Computed values

tetragonal intermetallic ScIn2 in I41/amd by r²SCAN → net magnetic moment 0.00 μB per formula unit
NaLiAl2Te4 in I-4 by HSE → net magnetic moment 0.00 μB per formula unit
monoclinic Ni5SiB in Cc by r²SCAN → net magnetic moment 0.00 μB per formula unit
CoCu in P-6m2 by GGA-PBE → net magnetic moment 1.63 μB per formula unit
orthorhombic Sr2VO4 by r²SCAN+U → net magnetic moment 0.00 μB per formula unit
pseudo-hollandite TlCr5Se8 by r²SCAN → net magnetic moment 15.00 μB per formula unit
triclinic Ni2HTeO6 in P1 by r²SCAN → net magnetic moment 0.00 μB per formula unit
monoclinic intermetallic FeRu5Sn6 in C2/m by AM05 (remark: another spin order may be lower) → net magnetic moment 4.40 μB per formula unit
ScIr3B in Pm-3m by GGA-PBEsol → net magnetic moment 0.00 μB per formula unit
monoclinic PtCo2NiIrAl5 in Cm by r²SCAN (remark: another spin order may be lower) → net magnetic moment 2.62 μB per formula unit
CuCo4GaSe8 in F-43m by r²SCAN → net magnetic moment 0.00 μB per formula unit
BaPtSe in P213 by HSE → net magnetic moment 0.00 μB per formula unit
orthorhombic platinum cobalt nickel germanide PtCo2NiGe2 in Pmm2 by GGA-PBEsol (remark: another spin order may be lower) → net magnetic moment 1.39 μB per formula unit
monoclinic Sn2VSe5S in Cm by MS-PBEl (remark: another spin order may be lower) → net magnetic moment 1.01 μB per formula unit
Hg7In5 in C2/m by r²SCAN → net magnetic moment 0.00 μB per formula unit
orthorhombic manganese phosphide Mn3P4 in Immm by TASK (remark: another spin order may be lower) → net magnetic moment 9.02 μB per formula unit